Calculated properties

Calculations on Si on Zr's site next to Sr on Zr's site in monoclinic ZrO2 (space group P21/c) with PBE0 (remark: the host may rearrange around Si_Zr–Sr_Zr(0); a level of Si_Zr–Sr_Zr may be missing) yield a transition level above valence band (0/-2) of 1.98 eV.
With HSE06, we obtain for V_In in rhombohedral indium molybdenum oxide In6MoO12 (space group No. 148) (remark: further charges may be stable) a transition level above valence band (+2/+1) of 1.79 eV, a transition level below conduction band (+2/+1) of 1.88 eV, a transition level above valence band (+1/-3) of 1.82 eV and a transition level below conduction band (+1/-3) of 1.85 eV.
Calculations on V_Si in monoclinic Ge2SiS4 (space group No. 14) with r2SCAN+rVV10 with HSE06 band edges (remark: further charges may be stable) yield a transition level above valence band (+2/0) of 0.73 eV, a transition level below conduction band (+2/0) of 2.31 eV, a transition level above valence band (0/-2) of 1.10 eV, a transition level below conduction band (0/-2) of 1.94 eV, a transition level above valence band (-2/-4) of 1.74 eV and a transition level below conduction band (-2/-4) of 1.31 eV.
Calculations on interstitial C in amorphous LaAlO3 (mean over sites) with r2SCAN (remark: the same calculation in HSE06 failed its lab check; a learned potential made the glass) yield a transition level above valence band (+4/+3) of 2.40 eV, a transition level above valence band (+3/+2) of 1.03 eV, a transition level above valence band (+2/+1) of 2.71 eV, a transition level above valence band (+1/0) of 2.84 eV, a transition level above valence band (0/-1) of 2.63 eV and a transition level above valence band (-1/-2) of 3.15 eV.
With r2SCAN with HSE06 band edges, we obtain for V_Al in monoclinic ordered AgAlTe0.5S1.5 (space group No. 5) a transition level above valence band (0/-1) of 1.10 eV, a transition level below conduction band (0/-1) of 1.50 eV, a transition level above valence band (-1/-2) of 1.38 eV, a transition level below conduction band (-1/-2) of 1.21 eV, a transition level above valence band (-2/-3) of 1.98 eV and a transition level below conduction band (-2/-3) of 0.62 eV.
With r2SCAN with HSE06 band edges, we obtain for V_O in orthorhombic K3ErSi3O10H2 (space group No. 62) (on the 8d position, fractional coordinates 0.13, 0.02, 0.91) (remark: further charges may be stable; 4f levels left out) a transition level above valence band (+2/0) of 2.93 eV and a transition level below conduction band (+2/0) of 3.60 eV.
Calculations on Cd_Si in a-Hf16.67O66.67Si16.67 (mean value for the sites sampled) with r2SCAN (remark: the same calculation in HSE06 failed its lab check; a learned potential made the glass) yield a transition level above valence band (0/-1) of 1.48 eV, a transition level above valence band (-1/-2) of 1.22 eV and a transition level above valence band (0/-2) of 1.35 eV.
Calculations on Rh_i in Rh2ZnO4 spinel with HSE06 yield a transition level above valence band (+2/+1) of 1.25 eV, a transition level below conduction band (+2/+1) of 1.66 eV, a transition level above valence band (+1/0) of 1.33 eV and a transition level below conduction band (+1/0) of 1.57 eV.
Calculations on Li_Sr in monoclinic MgSrP3O2N5 (space group No. 14) with DD-RSH-CAM (remark: further charges may be stable) yield a transition level above valence band (0/-1) of 1.38 eV and a transition level below conduction band (0/-1) of 5.57 eV.
Calculations on the (V_In + Si_Ga) complex in CuAu-type In0.5Ga0.5As (compositionally ordered alloy) with HSE06 (remark: Si_Ga–v_In(-1) can rearrange into a lower defect; Si_Ga–v_In(-2) can rearrange into a lower defect; Si_Ga–v_In can rearrange into a lower defect) yield a transition level above valence band (-1/-2) of 0.48 eV and a transition level below conduction band (-1/-2) of 0.15 eV.
With r2SCAN+rVV10 with HSE06 band edges, we obtain for Te vacancy in MgCdTe2 (space group P3m1) (site 1a at 0 0 0.63) (remark: further charges may be stable) a transition level above valence band (+2/0) of 0.97 eV, a transition level below conduction band (+2/0) of 1.25 eV, a transition level above valence band (0/-2) of 2.01 eV and a transition level below conduction band (0/-2) of 0.22 eV.
Calculations on N on O's site in Nb2O2(SO4)3 (space group Pna21) (site 4a at 0.21 0.47 0.04) with HSE06 yield a transition level above valence band (+3/+2) of 0.07 eV, a transition level below conduction band (+3/+2) of 4.68 eV, a transition level above valence band (+2/+1) of 1.74 eV, a transition level below conduction band (+2/+1) of 3.01 eV, a transition level above valence band (+1/0) of 2.02 eV and a transition level below conduction band (+1/0) of 2.73 eV.
With DD-RSH-CAM, we obtain for K_Ba in cubic barium titanium tin oxide Ba2TiSnO6 (space group No. 225) (remark: further charges may be stable) a transition level above valence band (0/-1) of 1.15 eV and a transition level below conduction band (0/-1) of 4.43 eV.
Calculations on La on Hg's site in Hg2Ge2AsP3 (space group C2) with r2SCAN with HSE06 band edges yield a transition level above valence band (+1/0) of 0.49 eV and a transition level below conduction band (+1/0) of 0.00 eV.
With r2SCAN with HSE06 band edges, we obtain for F_O in orthorhombic Mg2OSe (space group No. 59) a transition level above valence band (+1/0) of 3.55 eV and a transition level below conduction band (+1/0) of 0.02 eV.
With r2SCAN with HSE06 band edges, we obtain for S_F in orthorhombic barium zinc fluoride BaZnF4 (space group No. 36) (site at 0 0.08 0.55, multiplicity 4, Wyckoff letter a) (remark: further charges may be stable) a transition level above valence band (+3/+1) of 1.80 eV, a transition level below conduction band (+3/+1) of 5.34 eV, a transition level above valence band (+1/0) of 2.21 eV, a transition level below conduction band (+1/0) of 4.93 eV, a transition level above valence band (0/-1) of 3.08 eV and a transition level below conduction band (0/-1) of 4.06 eV.
Calculations on C_N in orthorhombic Ca3AsN (space group No. 62) with r2SCAN with HSE06 band edges yield a transition level above valence band (0/-1) of 0.91 eV and a transition level below conduction band (0/-1) of 0.79 eV.
Calculations on Sn on Hf's site next to Zr on Hf's site in monoclinic HfO2 (space group P21/c) with HSE06 yield a transition level above valence band (0/-2) of 4.51 eV and a transition level below conduction band (0/-2) of 1.17 eV.
Calculations on the (Mg_Si + Al_Si) complex in 4H-SiC with r2SCAN yield a transition level above valence band (0/-1) of 0.36 eV, a transition level above valence band (-1/-2) of 0.76 eV and a transition level above valence band (-2/-3) of 1.50 eV.
With DD-RSH-CAM, we obtain for C_O in B-type Sc2O3 (space group No. 12) (site at 0 0 0, multiplicity 2, Wyckoff letter a) (remark: further charges may be stable) a transition level above valence band (-1/-2) of 3.86 eV and a transition level below conduction band (-1/-2) of 2.57 eV.
With r2SCAN with HSE06 band edges, we obtain for H_i in orthorhombic scandium tantalum oxide ScTaO4 (space group No. 30) (remark: further charges may be stable) a transition level above valence band (+1/-1) of 4.59 eV and a transition level below conduction band (+1/-1) of 0.65 eV.
With HSE06, we obtain for Ge_Si in a-N40O20Si40 (mean value for the sites sampled) (remark: this method failed its lab check in oxides; a learned potential made the glass; the carrier often lies away from the defect) a transition level above valence band (+1/0) of 0.45 eV and a transition level below conduction band (+1/0) of 4.24 eV.
With HSE06, we obtain for F_S in tetragonal ordered Hg0.5Cd0.25Zn0.25S (space group No. 121) a transition level above valence band (+1/0) of 1.37 eV and a transition level below conduction band (+1/0) of 0.00 eV.
With r2SCAN with HSE06 band edges, we obtain for Si_Ga in paracelsian-type Ga2SrSi2O8 (at (0.07, 0.69, 0.05) on a 4e lattice site) (remark: further charges may be stable) a transition level above valence band (+1/0) of 5.53 eV and a transition level below conduction band (+1/0) of 0.44 eV.
Calculations on C_Sb in chalcopyrite ZnSiSb2 with r2SCAN+rVV10 with HSE06 band edges yield a transition level above valence band (0/-1) of 0.01 eV and a transition level below conduction band (0/-1) of 1.16 eV.
With HSE06, we obtain for N on Te's site in SnGeTe2 (space group R3m) (site 3a at 0 0 0.78) a transition level above valence band (0/-1) of 0.00 eV and a transition level below conduction band (0/-1) of 0.28 eV.
Calculations on the (V_Ga + F_O) complex in monoclinic Ga2O3 with HSE06 yield a transition level above valence band (+1/0) of 0.99 eV, a transition level below conduction band (+1/0) of 3.20 eV, a transition level above valence band (0/-1) of 1.19 eV, a transition level below conduction band (0/-1) of 2.99 eV, a transition level above valence band (-1/-2) of 2.08 eV and a transition level below conduction band (-1/-2) of 2.10 eV.
With r2SCAN with HSE06 band edges, we obtain for Mn_Ge in monoclinic AlTlGeS3 (space group No. 11) (remark: further charges may be stable) a transition level above valence band (0/-2) of 0.76 eV and a transition level below conduction band (0/-2) of 0.35 eV.
With DD-RSH-CAM, we obtain for interstitial H in YAgTe2 (space group P-421m) a transition level above valence band (+1/-1) of 0.76 eV and a transition level below conduction band (+1/-1) of 0.75 eV.
Calculations on H_i in rhombohedral IrTe6Br3 (space group No. 167) with DD-RSH-CAM yield a transition level above valence band (+1/-1) of 1.41 eV and a transition level below conduction band (+1/-1) of 0.32 eV.
Calculations on V_B in triclinic Ba3Si2B6O16 (space group No. 2) (2i site at (0.48, 0.09, 0.25)) with r2SCAN with HSE06 band edges (remark: further charges may be stable) yield a transition level above valence band (+1/0) of 1.65 eV, a transition level below conduction band (+1/0) of 5.72 eV, a transition level above valence band (0/-1) of 2.03 eV, a transition level below conduction band (0/-1) of 5.34 eV, a transition level above valence band (-1/-2) of 2.48 eV and a transition level below conduction band (-1/-2) of 4.89 eV.
With HSE06, we obtain for Al_Li in chalcopyrite AlLiTe2 (remark: further charges may be stable) a transition level above valence band (+2/0) of 1.73 eV, a transition level below conduction band (+2/0) of 1.35 eV, a transition level above valence band (0/-2) of 2.98 eV and a transition level below conduction band (0/-2) of 0.10 eV.